First-principles data

Q: What does HSE12s give for LaCoSi2 [Cmcm, No. 63] (remark: doubtful)?
A: The cell volume V is 303.5 Å³, the number of formula units Z is 4 and the volume per atom is 18.97 Å³.

Q: What does RPBE give for monoclinic nickel diphosphide [C2/c, No. 15]?
A: The cell volume V (12 atoms) is 183.7 Å³.

Task: estimate the SevenNet-0 (machine-learned potential) result for PbLa2TiO6 [R-3, No. 148].
Answer: cell volume V (hexagonal axes, Z = 3) 461.7 Å³

Q: What does PBEsol give for barium ferroniobate [Fm-3m, No. 225]?
A: The cell volume V is 524.2 Å³ and the number of atoms in the cell is 40.

Q: What does rev-vdW-DF2 give for Mg2ZrTiIr2Zn2 [P-4m2, No. 115]?
A: The cell volume V is 128.1 Å³, the number of formula units Z is 1 and the volume per atom is 16.01 Å³.

Task: estimate the rVV10 result for Pb4H6Cl10Si4 [P-1, No. 2].
Answer: cell volume V 604.0 Å³ and number of atoms in the cell 24

Task: estimate the r²SCAN result for LaAuAl [I41md, No. 109].
Answer: cell volume V 300.5 Å³, number of atoms in the cell 12 and volume per atom 25.04 Å³

Task: estimate the WC result for AgNiIn2 [P-6m2, No. 187].
Answer: cell volume V 71.49 Å³ and number of atoms in the cell 4